First-principles data

With HSE06, we obtain for the (11-20) surface of As1 In1 O1 Sr1 [P63mc] (outermost layer As1 In1 O1 Sr1, subsurface As1 In1 O1 Sr1, from the bulk band edges) a surface electron affinity of 2.81 eV. With r²SCAN+rVV10, we obtain for the (110) surface of C10H12Br4N2Pb [C2/m] (ending in PbBr2 over 2 H, from the bulk band edges) a surface electron affinity of 5.18 eV. With HSE06, we obtain for the (10-11) surface of barium calcium magnesium fluoride (BaCaMgF6) [P-31c] (outermost layer F, subsurface F and Mg, from the bulk band edges) a surface electron affinity of 0.91 eV. With PBEsol, we obtain for the (0 1 0) surface of As4 Ca5 P4 [C2/m] (18.1 Å thick layer) a surface electron affinity of 2.70 eV. With r²SCAN+U, we obtain for the (1 3 0) surface of Mn1 O8 Sb2 Ti1 [Cmmm] (outermost layer half a plane of Sb, subsurface 2 O, from the bulk band edges) a surface electron affinity of 4.36 eV. With HSE06, we obtain for the (1 1 0) surface of calcium vanadium nitride (Ca3VN3) [Cmcm] (outermost layer Ca, subsurface N and Ca, from the bulk band edges) a surface electron affinity of 0.69 eV. With HISS+SOC, we obtain for the (0 1 0) surface of Cd2 Mg1 S1 Te2 [Cm] (4.4 Å thick layer) a surface electron affinity of 3.05 eV. With r²SCAN+rVV10, we obtain for the (0 1 0) surface of Br1 Nd1 S1 [P21/c] (outermost layer S, subsurface Br, from the bulk band edges) (remark: 4f levels left out) a surface electron affinity of 3.95 eV. Calculations on a (100)-oriented slab of As1 P1 Sr2 Zn1 (approximately 14 Å thick, indexed in the unit cell of the ordered structure) with HSE06 yield an electron affinity of 2.31 eV. Calculations on the (0001) surface of Ca3Bi2Te6 [R-3m] (ending in Te over Bi, from the bulk band edges) with r²SCAN+rVV10 yield a surface electron affinity of 4.12 eV. With LDA, we obtain for the (3 1 1) surface of magnesium silicide (Mg2Si) [Fm-3m] (11.4 Å thick layer) a surface electron affinity of 3.77 eV. Calculations on the (0 1 -1) surface of Ba1 P10 Si7 [P1] (outermost layer P, subsurface Si and P, from the bulk band edges) with HSE06 yield a surface electron affinity of 3.76 eV.